Computed values

Task: estimate the r2SCAN meta-GGA result for the 119Sn Mössbauer spectrum of tetragonal In12GaSn3 (P4/mmm).
Answer: average isomer shift relative to CaSnO3 or SnO2 2.79 mm/s

Q: What does r2SCAN meta-GGA give for a random alloy of (GaxSb1−x)2O3 (x = 0.625) (C2/m) (remark: The cell didn't keep the structure that is given, since its atoms moved up to 1.7 Å from their sites, so its values are those of a distorted form)?
A: The ⟨Ga–O⟩ bond length is 2.07 Å and the ⟨Sb–O⟩ bond length is 2.34 Å.

Task: estimate the HSE06 hybrid DFT result for L12 NbRu3 (Pm-3m).
Answer: frequency of the lowest Γ-point optical mode (negative values denote imaginary frequencies) 130.9 cm^-1

Task: estimate the r2SCAN meta-GGA result for the (11-23) rhombohedral Hf2MnAl3 surface (R-3m).
Answer: workfunction 4.1 eV

Task: estimate the r2SCAN shifted to the HSE06 gap result for LuCd2SbO6 (R3).
Answer: photon energy at which the direct absorption coefficient reaches 1 μm⁻¹ 3.84 eV, calculated optical absorption onset relative to Eg 0.42 eV, photon energy at which the direct absorption coefficient reaches 10 μm⁻¹ 4.66 eV, α_dir(589 nm) 0.00 per μm and ideal solar cell efficiency for a 0.5 μm thick absorber with direct absorption only 0.4 %

Task: estimate the r2SCAN+rVV10 result for tetragonal InGaAs2(100) [zincblende (110)] on top of trigonal Mg3Nb6O11(01-12).
Answer: separation work 1.32 J m-2, closest atomic contact across the interface 2.06 Å and interface dipole Δ 1.37 eV

Task: estimate the GW (G0W0@r2SCAN) result for rhombohedral ScZn3AlO6 (R3m) (1.5 GPa).
Answer: calculated minimum direct band gap 4.185 eV

Q: What does HSE06 + spin-orbit coupling give for the Ge/Si1−xGex (x = 0.21875) interface grown on Si0.03125Ge0.96875(001)?
A: The conduction band step from Ge to Si0.78125Ge0.21875 is -0.589 eV, the valence band step from Si0.78125Ge0.21875 to Ge is 0.432 eV, the calculated energy gap of Ge is 0.714 eV and the calculated energy gap of Si0.78125Ge0.21875 is 0.557 eV.

Q: What does r2SCAN meta-GGA give for tetragonal Mo2VSi2 (P4/mbm)?
A: The cell volume per atom is 14 A^3/atom.

Q: What does r2SCAN meta-GGA give for the (001) orthorhombic TaNb2B4 surface (Immm)?
A: The adsorption energy of the undissociated H2O molecule with the r²SCAN meta-GGA is -0.88 eV.

Q: What does r2SCAN meta-GGA give for tetragonal Y8Sn5Bi (I-4)?
A: The calculated Eg is 0.0 eV.

Q: What does r2SCAN+U give for triclinic NiSiO4 (P1)?
A: The total magnetic moment per atom is 0.1 Bohr magnetons per atom.

Q: What does HSE06 + spin-orbit coupling give for the AlAs1−xPx (x = 0.375)/AlxGa1−xAs (x = 0.25) interface grown on GaAs(001)?
A: The conduction band step from AlAs0.625P0.375 to Al0.25Ga0.75As is 0.250 eV, the valence band step from Al0.25Ga0.75As to AlAs0.625P0.375 is -0.562 eV, the calculated energy gap of AlAs0.625P0.375 is 1.93 eV and the calculated energy gap of Al0.25Ga0.75As is 1.62 eV.

Task: estimate the r2SCAN meta-GGA result for rhombohedral Sc2InP (R-3m).
Answer: In quadrupolar coupling constant CQ (absolute value) 501 MHz, max. NQR freq. (In) 83.5 MHz, EFG Vzz (P) 0.53 ×10²¹ V/m² and EFG asymmetry parameter η at the P site 0.00

Q: What does r2SCAN+rVV10 give for rhombohedral YInSe3 (R3m) (at 600 kelvin)?
A: The median velocity of phonons carrying heat along the worst-conducting direction is 1.2 km s⁻¹ and the median phonon lifetime (heat-carrying modes, minimum-κ direction) is 22 ps.

Task: estimate the r2SCAN+rVV10 result for Cs2Ni3Te4 (Fmmm).
Answer: calculated minimum direct band gap 0.73 eV and calculated band gap with SOC 0.54 eV